LaAgTe2 in P21/c / r2SCAN+rVV10 / density of states effective mass for electrons 2.5 m₀ / effective conduction band density of states (300 K) 1e+20 per cm³ / energy difference between the first and second conduction bands 0.00 eV / hole effective mass 0.72 m₀ / hole DOS effective mass 1.3 m₀ / valence band effective density of states Nv at 300 K 3.9e+19 per cm³
monoclinic RbNaCdTe2 in P2/c, no. 13 / hybrid DFT (HSE06) (remark: doubtful: it includes the strain energy of another functional's geometry) / energy relative to the I-4m2 ordering -18.00 meV per atom
monoclinic Co2Ni4Pt3 in C2/m, no. 12 / DFT (r2SCAN) / plasma energy 5.28 eV / Fermi velocity vF (rms) 4.08 ×10⁵ m/s / electrical resistivity times electron MFP 9.12 ×10⁻¹⁶ Ω m² / lowest plasma frequency ωp 4.78 eV / largest principal plasma frequency 5.62 eV / electrical resistivity times electron mean free path (ρ·λ) for transport along the best axis 8.27 ×10⁻¹⁶ Ω m²
B5Al3PSb7 in Pmm2 / PET-OMAD-S (machine-learned potential) / mean atomic volume 21 Å³/atom
tetragonal Ba4CdIn in P4/mmm, no. 123 / DFT (r2SCAN) / Vzz(In) -5.43 ×10²¹ V/m² / EFG asymmetry parameter η at the In site 0.00 / size of the In NMR quadrupolar coupling CQ 101 MHz / frequency of the uppermost In NQR line 16.9 MHz
Ag2SiSe3 in P21/c / r2SCAN+SOC (remark: The undoped crystal's own electrons and holes change the coefficient by 10 μV/K or more up to 10¹⁸ per cm³ at 900 K, and the second set's often at heavier doping and lower temperature too. Those values hang on the gap, and on giving electrons and holes the same relaxation time. r2SCAN usually makes a gap too narrow. HSE06 gives these bands a gap of 1.68 eV) / electrical conductivity per relaxation time σ/τ of the undoped material at 900 K 0.0083 ×10¹⁸ per Ω m s
monoclinic AgPu(SO4)2 in C2/m, no. 12 / DFT (r2SCAN) / distance to the convex hull 13 meV per atom / cohesive energy of the solid 4.70 eV atom⁻¹ / calculated density 5.26 g/cc / formation enthalpy with spin-orbit coupling -1.786 eV atom⁻¹
cubic Ba2TiTaO6 in Fm-3m, no. 225, neutral oxygen vacancy / DFT (r2SCAN) / change in total supercell magnetisation on introducing a vacancy -1.2 μB
tetragonal Zr2TiPdN in P4/mmm, no. 123 / DFT (r2SCAN) / average Bader volume per Zr atom 14.6 Å3 / average Bader volume per Ti atom 11.9 Å3 / average Bader volume per Pd atom 27.9 Å3 / average Bader volume per N atom 11.8 Å3
monoclinic C14H8CdN4O4 in P2_1/c, no. 14 / r2SCAN+rVV10 / number of 4d electrons per cadmium atom in filled states 10 / centre of gravity of the occupied Cd 4d states with respect to the top of the valence band -6.33 eV / number of 2p electrons per carbon atom in filled states 2.6 / centre of gravity of the occupied C 2p states with respect to the top of the valence band -5.19 eV / number of 2p electrons per oxygen atom in filled states 4.8 / centre of gravity of the occupied O 2p states with respect to the top of the valence band -3.23 eV
LaAg2Al2 in I4/mmm, +0.75% biaxial strain in the (110) plane / r2SCAN+SOC / electronic DOS in a window of about ±0.2 eV centered on the Fermi energy 0.573 states/eV per atom / strain energy Es 0.893 meV per atom / average in-plane stress (tensile positive) 0.835 GPa
rhombohedral Sc8P3NS3 in R-3m, no. 166 / DFT (r2SCAN) / Vzz(S) 1.23 ×10²¹ V/m² / EFG asymmetry parameter η at the S site 0.01 / size of the S NMR quadrupolar coupling CQ 2.07 MHz / frequency of the uppermost S NQR line 1.04 MHz
cubic BP(100)/cubic GaN(100), fit 2 / r2SCAN+rVV10 / minimum film–substrate interatomic distance 1.65 Å
monoclinic K4AgAuP2 in C2/m, no. 12 / r2SCAN+rVV10 / electron effective mass along the c axis 0.16 m₀ / me* along b 0.69 m₀ / a-axis electron effective mass 0.87 m₀
tetragonal Ba2MgPt3Ge4 in P-4m2, no. 115 / DFT (r2SCAN) / number of 4p electrons per germanium atom in filled states 3.2 / EF-referenced center of mass of the occupied Ge 4p partial DOS -2.83 eV
monoclinic Ca3Ag2Ga4 in C2/m, no. 12 / DFT (r2SCAN) / ρλ product along the least favorable axis 36.7 ×10⁻¹⁶ Ω m²
CoNiPt2 in Pmmm, 4 + 4 superlattice / DFT-PBEsol / magnetic moment 0.8 μB per atom
monoclinic MgSiAsP in Cc, no. 9 / DFT (r2SCAN) (remark: signs depend on the cell's orientation) / piezoelectric strain coefficient d31 -3.1 pC/N / piezoelectric strain coefficient d32 3.2 pC/N / piezoelectric strain coefficient d33 -0.1 pC/N / piezoelectric strain coefficient d35 0.6 pC/N
rhombohedral InGa3Al3As7 in R3m, no. 160, neutral aluminum-on-arsenic antisite (site 3 of 7), 42-atom cell, chemical potentials of the pure elements / r2SCAN+D3(BJ) (remark: doubtful: it includes the strain energy of another functional's geometry) / ΔEf 3.0 eV
tetragonal Nb8Co in I4/mmm, no. 139 / GFN1-xTB (tight binding) / mean atomic volume 18 Å³/atom
triclinic Cr8O21 in P1, no. 1 / r2SCAN, with HSE06's ε∞ / static k value 7
R-3m RbHoO2(10-14) on I-42d SiO2(110) / r2SCAN+rVV10 with HSE06 band edges (remark: 4f levels left out) / Ev(RbHoO2) - Ev(SiO2) 3.70 eV / Ec(RbHoO2) - Ec(SiO2) 0.93 eV
rhombohedral Ca2LaAg2Ga7 in R-3m, no. 166 / AM05 (remark: doubtful: it includes the strain energy of another functional's geometry) / formation energy from the elements -0.5 eV atom⁻¹
orthorhombic MnTh2N3 in Immm, no. 71 / DFT (r2SCAN) / shortest Mn–N distance 1.90 Å / shortest Th–N distance 2.44 Å